Crystal; Symmetry; Method; Unit-cell volume [Å³]; Number of formula units Z
hexagonal SbTaS4; P-6m2; LDA; 116.9; 1